compound  space group  case  method  remark  result  observed
GaRu2La2  Cmce  -  r2SCAN  -  ħω_p 2.94 eV; RMS Fermi velocity 3.44 ×10⁵ m/s; product of resistivity and mean free path 21.6 ×10⁻¹⁶ Ω m²; lowest free-carrier plasma energy 2.76 eV; ħω_p (max) 3.27 eV; ρ × λ (best axis) 17.2 ×10⁻¹⁶ Ω m²  -
AgPtSr4  P4/mmm  neutral point defect Pt_i, 24-atom simulation cell  HSEsol  -  electronic density of states near the Fermi level (within about 0.4 eV) 0.458 states/eV per atom  -
α-CrSr2O4  -  -  r²SCAN+U  -  average Bader charge of Sr 1.59 e; average Bader charge of Cr 2.06 e; average Bader charge of O -1.31 e  -
Rh4TiMg3  R-3m  -  r2SCAN  -  electronic density of states near the Fermi level (within about 0.2 eV) 0.392 states/eV per atom  -
VZn2BiO6(100)  P-1  outermost layer O, subsurface O and O, from the bulk band edges  r2SCAN  -  CBM depth below vacuum 3.55 eV  -
Ir3Fe5  Cmmm  -  r2SCAN  -  per-atom electron population of the occupied Fe(3d) states 6.5; iron 3d band centre (filled states only, Fermi level at zero) -3.45 eV; per-atom electron population of the occupied Ir(5d) states 8.1; iridium 5d band centre (filled states only, Fermi level at zero) -3.49 eV  -
PtO2  P63mc  +1% biaxial strain in the (0001) plane  PET-OMat-S+D3(BJ) (machine-learned potential)  -  strain energy 3.055 meV per atom; avg. in-plane stress (+ = tension) 4.096 GPa  -
MoSbOF9  P2_1/c  -  r²SCAN+rVV10 shifted to the HSE06 gap  -  real part of the refractive index for E ∥ b at 589 nm 1.58; principal refractive index at 589 nm (axis inclined 18° to c) 1.59; index of refraction at 54° to the a-axis for a wavelength of 589 nm 1.64  -
SrGeIrO6  P-31c  -  r2SCAN  -  in-plane electron effective mass m*_ab 1.6 m_e; conduction-band effective mass along c 8.1 m_e  -
Cu2BaSi  Pmmn  -  PBEsol  without LO-TO splitting  ω_max(Γ) 322 1/cm  -
B3 BeS  -  biaxially strained by -1% in the (111) plane  WC  -  calculated E_g 2.85 eV  unstrained BeS (F-43m): band gap 5.5 eV
CrW2  Cmcm  -  r2SCAN  -  elastic shear modulus 146 GPa; Young's modulus 377 GPa  -
CrAlS3  Pnma  at T = 300 K  r2SCAN  -  median heat-carrier MFP 100 nm; median phonon group velocity (heat-carrying modes) 2.9 km/s; median relaxation time of heat-carrying phonons 34 ps  -
AgPt3Sr2Si4  P-4m2  -  r2SCAN  -  compression modulus 118 GPa  -
melt-quenched amorphous Hf0.69Sc0.31O1.84  -  -  r²SCAN+rVV10  a learned potential made the glass  mass per unit volume 7.825 g/cm^3; Young's modulus 134 GPa; average cation coordination number 6.21; avg. bond length 2.103 Å; ΔE_f -3.74 eV/atom  -
Cr2Nb2C3  C2/m  -  linear response in PBEsol  -  λ_ep 0.42  -
Sr2P4O12·6H2O  P-1  -  r2SCAN  -  elastic tensor component C44 21.7 GPa; elastic tensor component C55 21.4 GPa; elastic tensor component C66 22.7 GPa; elastic tensor component C14 1.0 GPa; elastic tensor component C15 -4.5 GPa; elastic tensor component C16 2.8 GPa  -
Y2VO8P  I-4m2  -  r2SCAN  -  ε_s 10.0  -
SmOs4B4  P42/n  -  r2SCAN  -  interband part of Im ε(ω) at a photon energy of 0.5 eV 17; interband part of Im ε(ω) at a photon energy of 0.75 eV 16; interband part of Im ε(ω) at a photon energy of 1 eV 16; interband part of Im ε(ω) at a photon energy of 1.25 eV 22; interband part of Im ε(ω) at a photon energy of 1.5 eV 20; interband part of Im ε(ω) at a photon energy of 2 eV 18  -
PBr5  Pbcm  -  HSE06  -  calculated E_g 2.71 eV  -
Cu4Er3Si4  Immm  -  r2SCAN  -  plasma frequency along the a axis 4.0 eV; plasma energy ħω_p in the b direction 3.1 eV; plasma frequency ω_p along c 2.5 eV  -
film of aluminum(110) [Fm-3m] on Nb3Si2(110) [P4/mbm]  -  -  r²SCAN+rVV10  -  W_sep 3.36 J/m2; shortest interatomic distance across the interface 2.48 Å; work function of the film minus that of the substrate -0.42 eV  -
InHg2CuSe4(100)  Cm  outermost layer 2 Hg, subsurface Se  r²SCAN+rVV10  -  workfunction 4.84 eV  -
MgCaGeCl6  P4_2nm  -  r²SCAN+rVV10  -  shortest Mg–Cl bond length 2.50 Å; shortest Ge–Cl bond length 2.65 Å; shortest Ca–Cl bond length 2.71 Å  -
GaLiSe2  Pna2_1  -  SCAN  -  ΔH_f -1.00 eV/atom  -
Pt2CoPdNi4Si4  Amm2  -  LDA  -  electronic density of states near the Fermi level (within about 0.4 eV) 0.359 states/eV per atom  -
C5H5Br5  P2_1/c  -  r²SCAN+rVV10  -  energy above the ground-state hull 127 meV per atom; cohesive energy per atom 3.89 eV/atom; crystal density 3.21 g/cm^3  -
wurtzite AlN  P63mc  Ca on Al's site next to Li on Al's site  r2SCAN  -  metastable acceptor level (0/−) above E_v 0.75 eV; metastable double acceptor level (−/2−) above E_v 1.15 eV  -
LiGe2MoO6  C2/c  -  r²SCAN+U  -  average volume per atom 11.6 Å3/atom  -
BaMnSbF  P4/nmm  -  r2SCAN  -  Curie–Weiss temperature -1670 K  -
ScHf3As4  I4/mmm  -  r2SCAN  -  N_3d(E_F) of Sc in states/(eV·Sc atom) 0.48; N_5d(E_F) of Hf in states/(eV·Hf atom) 0.62; N_4s(E_F) of As in states/(eV·As atom) 0.007; N_4p(E_F) of As in states/(eV·As atom) 0.093  -
AlCoFe  I4mm  constrained to the FeCoGa lattice  PBEsol  -  electronic density of states near the Fermi level (within about 0.2 eV) 0.668 states/eV per atom; average Fermi velocity 3.335 10⁵ m/s; electron spin polarization in an energy window around E_F -33.16 %; largest local spin magnetic moment μ_spin 2.147 μB; magneto-crystalline anisotropy energy per atom (positive values indicate an easy axis) 0.077 meV per atom; magneto-crystalline anisotropy energy (MAE) per volume (positive values favour an easy axis) 1.065 MJ/m³  -